Simulation summary

[r²SCAN] stumpflite (PtSb): isochoric molar heat capacity at 50 K = 25.6 J/(mol K), isochoric molar heat capacity at 100 K = 40.6 J/(mol K), isochoric molar heat capacity at 200 K = 47.2 J/(mol K), isochoric molar heat capacity at 298 K = 48.6 J/(mol K), isochoric molar heat capacity at 600 K = 49.6 J/(mol K), isochoric molar heat capacity at 1000 K = 49.8 J/(mol K)
[r2SCAN+rVV10] Ca5As4 [Cmce]: isochoric molar heat capacity at 50 K = 66.6 J/(mol K), isochoric molar heat capacity at 100 K = 150.3 J/(mol K), isochoric molar heat capacity at 200 K = 200.7 J/(mol K), isochoric molar heat capacity at 298 K = 213.3 J/(mol K), isochoric molar heat capacity at 600 K = 221.4 J/(mol K), isochoric molar heat capacity at 1000 K = 223.2 J/(mol K)
[r2SCAN+U] yttrium chromate(V) (YCrO4) [I4122]: isochoric molar heat capacity at 50 K = 15.6 J/(mol K), isochoric molar heat capacity at 100 K = 49.8 J/(mol K), isochoric molar heat capacity at 200 K = 91.8 J/(mol K), isochoric molar heat capacity at 298 K = 112.2 J/(mol K), isochoric molar heat capacity at 600 K = 136.8 J/(mol K), isochoric molar heat capacity at 1000 K = 144.6 J/(mol K)
[r²SCAN] Ti3Pt [Pm-3n]: isochoric molar heat capacity at 50 K = 23.2 J/(mol K), isochoric molar heat capacity at 100 K = 59.2 J/(mol K), isochoric molar heat capacity at 200 K = 85.6 J/(mol K), isochoric molar heat capacity at 298 K = 93.2 J/(mol K), isochoric molar heat capacity at 600 K = 98.0 J/(mol K), isochoric molar heat capacity at 1000 K = 99.2 J/(mol K)
[r2SCAN+rVV10] Ba4As2S [I-42d]: isochoric molar heat capacity at 50 K = 93.8 J/(mol K), isochoric molar heat capacity at 100 K = 144.2 J/(mol K), isochoric molar heat capacity at 200 K = 165.9 J/(mol K), isochoric molar heat capacity at 298 K = 170.8 J/(mol K), isochoric molar heat capacity at 600 K = 173.6 J/(mol K), isochoric molar heat capacity at 1000 K = 174.3 J/(mol K)
[r²SCAN] TiCs2OF4 [Cmcm]: isochoric molar heat capacity at 50 K = 77.6 J/(mol K), isochoric molar heat capacity at 100 K = 116.0 J/(mol K), isochoric molar heat capacity at 200 K = 154.4 J/(mol K), isochoric molar heat capacity at 298 K = 172.0 J/(mol K), isochoric molar heat capacity at 600 K = 190.4 J/(mol K), isochoric molar heat capacity at 1000 K = 196.0 J/(mol K)
[r²SCAN] holmium hydride oxide (HoHO) [F-43m]: isochoric molar heat capacity at 50 K = 9.3 J/(mol K), isochoric molar heat capacity at 100 K = 21.6 J/(mol K), isochoric molar heat capacity at 200 K = 36.9 J/(mol K), isochoric molar heat capacity at 298 K = 45.9 J/(mol K), isochoric molar heat capacity at 600 K = 61.8 J/(mol K), isochoric molar heat capacity at 1000 K = 69.3 J/(mol K)
[r²SCAN] Sm4Si2O7S3 [I41/amd]: isochoric molar heat capacity at 50 K = 62 J/(mol K), isochoric molar heat capacity at 100 K = 150 J/(mol K), isochoric molar heat capacity at 200 K = 253 J/(mol K), isochoric molar heat capacity at 298 K = 304 J/(mol K), isochoric molar heat capacity at 600 K = 365 J/(mol K), isochoric molar heat capacity at 1000 K = 386 J/(mol K)
[r²SCAN] AlSrH5 [Pbcm]: isochoric molar heat capacity at 50 K = 16.1 J/(mol K), isochoric molar heat capacity at 100 K = 32.9 J/(mol K), isochoric molar heat capacity at 200 K = 56.0 J/(mol K), isochoric molar heat capacity at 298 K = 77.0 J/(mol K), isochoric molar heat capacity at 600 K = 125.3 J/(mol K), isochoric molar heat capacity at 1000 K = 151.9 J/(mol K)
[r²SCAN] double perovskite RuErBa2O6: isochoric molar heat capacity at 50 K = 48 J/(mol K), isochoric molar heat capacity at 100 K = 107 J/(mol K), isochoric molar heat capacity at 200 K = 174 J/(mol K), isochoric molar heat capacity at 298 K = 205 J/(mol K), isochoric molar heat capacity at 600 K = 236 J/(mol K), isochoric molar heat capacity at 1000 K = 244 J/(mol K)
[r²SCAN] NbLaNaKO5 [P4/nmm]: isochoric molar heat capacity at 50 K = 39.6 J/(mol K), isochoric molar heat capacity at 100 K = 92.7 J/(mol K), isochoric molar heat capacity at 200 K = 153.9 J/(mol K), isochoric molar heat capacity at 298 K = 182.7 J/(mol K), isochoric molar heat capacity at 600 K = 211.5 J/(mol K), isochoric molar heat capacity at 1000 K = 219.6 J/(mol K)
[r²SCAN] RhZnF6 [P-31c]: isochoric molar heat capacity at 50 K = 31.2 J/(mol K), isochoric molar heat capacity at 100 K = 80.8 J/(mol K), isochoric molar heat capacity at 200 K = 140.8 J/(mol K), isochoric molar heat capacity at 298 K = 166.4 J/(mol K), isochoric molar heat capacity at 600 K = 189.6 J/(mol K), isochoric molar heat capacity at 1000 K = 196.0 J/(mol K)